First-principles data

With r²SCAN+rVV10, we obtain for SbTe5 (P2/m) a 5s orbital population per Sb atom (occupied states) of 1.9, an EF-referenced center of mass of the occupied Sb 5s partial DOS of -9.05 eV, a 5p orbital population per Sb atom (occupied states) of 2.9, an EF-referenced center of mass of the occupied Sb 5p partial DOS of -3.74 eV, a 5s orbital population per Te atom (occupied states) of 1.9 and an EF-referenced center of mass of the occupied Te 5s partial DOS of -11.29 eV.
With r²SCAN+U, we obtain for Zn2FeV3O11 (P-1) a 3d orbital population per Zn atom (occupied states) of 9.9, a normalized first moment of the occupied Zn 3d projected density of states about the VBM of -4.12 eV, a 3d orbital population per Fe atom (occupied states) of 5.6, a normalized first moment of the occupied Fe 3d projected density of states about the VBM of -5.76 eV, a 3d orbital population per V atom (occupied states) of 2.9 and a normalized first moment of the occupied V 3d projected density of states about the VBM of -3.34 eV.